Formula	Space group	Functional	Shear modulus [GPa]	Young's modulus [GPa]	Poisson ratio	Density ρ [g/cc]	Bulk modulus B [GPa]	A^U
Ag2HgSnSe3S	Cm	r²SCAN+rVV10	11.3	31.0	0.37	6.27	40.9	1.3